Calculated properties

amorphous Hf74Si26 oxynitride with 43% N | r2SCAN+rVV10 (remark: a learned potential made the glass) | ρ: 8.29 g cm⁻³